{"compound": "Ga2In2NSb3", "space_group": "P3m1", "system": "on the lattice of In2Al2NSb3", "method": "r2SCAN", "minimum optical phonon frequency ω_min at the Γ point (imaginary modes negative) [cm-1]": 29.82}
{"compound": "SnAuP2", "space_group": "C2/m", "system": "119Sn Mössbauer spectrum", "method": "r2SCAN", "isomer shift at Sn nuclei (CaSnO3 or SnO2 standard) [mm/s]": 2.75, "Sn quadrupole splitting [mm/s]": -0.83, "electric field gradient (EFG) Vzz at tin nuclei [×10²¹ V/m²]": 9.60, "EFG asymmetry parameter η at the Sn site": 0.51}
{"compound": "La2AgSnSe5", "space_group": "Cmc21", "method": "r²SCAN+rVV10", "N_4d(EF) of Ag in states/(eV·Ag atom)": 0.13, "N_5d(EF) of La in states/(eV·La atom)": 0.14, "N_4f(EF) of La in states/(eV·La atom)": 0.069, "N_5s(EF) of Sn in states/(eV·Sn atom)": 0.62, "N_5p(EF) of Sn in states/(eV·Sn atom)": 0.064, "N_4p(EF) of Se in states/(eV·Se atom)": 0.33}
{"compound": "SrS2H2", "space_group": "P-3m1", "method": "r²SCAN+rVV10", "shortest H–S bond length [Å]": 1.34, "shortest Sr–S bond length [Å]": 3.00}
{"compound": "AuCu3-type In3Y", "method": "phonons alone in r²SCAN, at 300 K", "r2SCAN electron mean free path at 300 K, including any spin-orbit correction [nm]": 9.2, "phonon contribution to the electrical resistivity at 300 K at the r2SCAN level, with any spin-orbit coupling (SOC) correction included [uOhm cm]": 13.45}
{"compound": "CrSr2BaF8", "space_group": "P-1", "method": "r²SCAN+U", "spin splitting between the valence band edges [eV]": 3.41, "CBM offset between the two spin channels [eV]": 0.35}
{"compound": "ZnBa2Si2O7", "space_group": "C2/c", "system": "Li incorporated on the Zn sublattice", "method": "r²SCAN with HSE06 band edges", "remark": "further charges may be stable", "ZPL energy for electron capture by the 0 charge state [eV]": 4.39, "Franck-Condon shift dFC for capture of an electron by a center of charge 0 [eV]": 1.36, "average vibrational quantum for electron capture by a centre of charge 0 [meV]": 68, "lower-bound estimate of the Huang–Rhys parameter S for electron trapping in charge state 0": 19.8, "classical barrier for electron capture by multiphonon emission at a center of charge 0 [eV]": 1.70, "emission peak energy for radiative electron capture in charge state 0 [eV]": 3.03}
{"compound": "PtGdZnGe2", "space_group": "I-4m2", "method": "PBEsol", "ΔHf [eV per atom]": -0.7}
{"compound": "SnBa3TeS4", "space_group": "Cmcm", "system": "S vacancy, site 8g at 0.23 0.23 0.25", "method": "r²SCAN+rVV10 with HSE06 band edges", "remark": "further charges may be stable", "transition level (0/2+) above Ev [eV]": 0.71, "transition level (0/2+) below Ec [eV]": 2.05}
{"compound": "Nb6NiS8", "space_group": "P-3", "method": "r²SCAN+rVV10", "shear modulus of elasticity [GPa]": 52, "modulus of elasticity [GPa]": 133}
{"compound": "Zn2Au3Pd4", "space_group": "C2/m", "method": "r2SCAN", "spectral reflectance R(λ) at 450 nm [%]": 52, "spectral reflectance R(λ) at 550 nm [%]": 57, "spectral reflectance R(λ) at 633 nm [%]": 61, "spectral reflectance R(λ) at 650 nm [%]": 61}
{"compound": "ordered Cs1.5K0.5NO3", "space_group": "P-3m1", "method": "r2SCAN", "average spin moment per N atom including induced moments [Bohr magnetons]": 1}
{"compound": "Pt9CoFe2", "space_group": "P4/mmm", "method": "r2SCAN", "ΔHf [eV per atom]": -0.2}
{"compound": "Co4BiO8", "space_group": "C2/m", "method": "HSE06", "theoretical E_gap [eV]": 1.8}
{"compound": "Ta(110) on TiO2-ended BaTiO3(001) (cubic perovskite structure)", "method": "r²SCAN+rVV10 with HSE06 band edges", "n-type SBH [eV]": 0.0619}
{"compound": "ZnRb2AsH", "space_group": "P2_1/m", "method": "r²SCAN+rVV10", "effective mass of holes in the b direction [m0]": 0.65, "hole mass parallel to the c-axis [m0]": 5.7, "effective hole mass mh along the reciprocal axis a* [m0]": 26}